DFT results

At the r²SCAN+U level, orthorhombic Mg5Mn2O8 (Immm, orthorhombic) shows a density of 3.96 g/cm³ and an energy above competing phases of 28 meV/atom.
According to r2SCAN, tetragonal PtAu2Zn3 (P4/mmm, tetragonal) has a density of 14.3 g/cm³.
According to r2SCAN, orthorhombic SrZr5O11 (Cmcm, orthorhombic) has a density of 4.76 g/cm³, an energy above competing phases of 66 meV/atom and a cohesive energy of 7.25 eV/atom.
According to r2SCAN, scottyite (BaCu2Si2O7) has a density of 4.60 g/cm³, an energy above competing phases of 6 meV/atom and a cohesive energy of 5.62 eV/atom.
According to r2SCAN, tetragonal Ta5Fe5Ru5Ga3Al2 (P4/nmm, tetragonal) has a density of 11.64 g/cm³, an energy above competing phases of 41 meV/atom, a cohesive energy of 5.98 eV/atom and a states at Fermi level of 0.28 per eV per atom.
According to r2SCAN, monoclinic V2Mn3 (C2/m, monoclinic) has a density of 6.45 g/cm³, an energy above competing phases of 41 meV/atom, a cohesive energy of 3.95 eV/atom and a states at Fermi level of 0.61 per eV per atom.
At the r2SCAN level, cubic tristrontium tungstate (Fm-3m, cubic) shows a density of 5.829 g/cm³, a mean distance to the nearest neighbour of 2.181 Å, a lattice constant a of 8.520 Å and a mean distance from the Sr site to its first shell of neighbours of 2.884 Å.
According to r²SCAN+rVV10, monoclinic PtV2Te3 (Cm, monoclinic) has a density of 8.32 g/cm³, an energy above competing phases of 40 meV/atom, a cohesive energy of 4.45 eV/atom and a states at Fermi level of 0.16 per eV per atom.
According to r2SCAN, SrZn11 (I41/amd) has a density of 7.00 g/cm³, an energy above competing phases of 16 meV/atom, a cohesive energy of 1.70 eV/atom and a states at Fermi level of 0.16 per eV per atom.
According to r2SCAN, Ca2AuIn7 (P-4m2) has a density of 6.72 g/cm³.
At the r2SCAN level, cubic RuAuBe2 (Fm-3m, cubic) shows a density of 11.62 g/cm³, an energy above competing phases of 57 meV/atom, a cohesive energy of 4.60 eV/atom and a states at Fermi level of 0.25 per eV per atom.
According to PBEsol, tetragonal RuPt2Ni2Co5 (P4mm, tetragonal) has a density of 12.66 g/cm³, a mean distance to the nearest neighbour of 2.441 Å, a lattice constant a of 2.970 Å, a lattice constant c of 13.44 Å and a mean distance from the Co site to its 14 nearest neighbours of 2.659 Å.
According to r2SCAN, monoclinic Sr2Ir2Ge (C2/c, monoclinic) has a density of 9.17 g/cm³, an energy above competing phases of -5 meV/atom, a cohesive energy of 4.90 eV/atom and a states at Fermi level of 0.21 per eV per atom.
According to r2SCAN, cubic Ca6Sn2NF (Fm-3m, cubic) has a density of 3.63 g/cm³, an energy above competing phases of -46 meV/atom and a cohesive energy of 3.91 eV/atom.
At the r2SCAN level, cubic Fe3Pt (Pm-3n, cubic) shows a density of 11.42 g/cm³, an energy above competing phases of -2 meV/atom, a cohesive energy of 5.13 eV/atom and a states at Fermi level of 0.51 per eV per atom.
According to r²SCAN+rVV10, Al3Se4 (P-43m) has a density of 3.92 g/cm³, an energy above competing phases of 177 meV/atom, a cohesive energy of 3.92 eV/atom and a states at Fermi level of 0.45 per eV per atom.